tetragonal MgTaIr2 [P4/mmm] | PET-OMAD-S (machine-learned potential) | volume of the conventional unit cell: 61.51 Å³ | number of atoms in the cell: 4
rhombohedral ScTa4C5 [R-3m] | DFT (r2SCAN) | volume of the conventional unit cell (hexagonal axes): 339.9 Å³ | number of atoms in the cell: 30
tetragonal Cs4AgI3 [P4/mmm] | r2SCAN+rVV10 | volume of the conventional unit cell (8 atoms): 366.8 Å³
tetragonal HgCd3Te4 [I-42m] | MS1 | volume of the conventional unit cell: 559.4 Å³ | number of formula units Z: 2
tetragonal ScRh2NiB [P4/mmm] | r2SCAN+rVV10 | volume of the conventional unit cell (Z = 1): 64.27 Å³
tetragonal Zr4MoC4 [I4/m] | MACE-MPA-0 (machine-learned potential) | volume of the conventional unit cell (Z = 2): 247.7 Å³ | volume per atom: 13.76 Å³
rhombohedral Hf3O [R-3c] | r2SCAN+SOC | volume of the conventional unit cell (hexagonal axes, 24 atoms): 410.4 Å³ | volume per atom: 17.10 Å³
L12 TiPt3 [Pm-3m] | DFT (PBE) | volume of the conventional unit cell (Z = 1): 61.44 Å³
rhombohedral VB3 [R-3m] | PET-MAD-S 1.6 (machine-learned potential) | volume of the conventional unit cell (hexagonal axes, Z = 6): 186.2 Å³ | volume per atom: 7.758 Å³
hexagonal LaAl3C3 [P6_3/mmc] | DFT (r2SCAN) | volume of the conventional unit cell: 188.6 Å³ | number of formula units Z: 2 | volume per atom: 13.47 Å³
tetragonal ditantalum hydride (Ta2H) [P4_2/mmc] | DFT (r2SCAN) | volume of the conventional unit cell: 157.6 Å³ | number of atoms in the cell: 12
LaNiPO [P4/nmm] | DFT (r2SCAN) | volume of the conventional unit cell (Z = 2): 132.6 Å³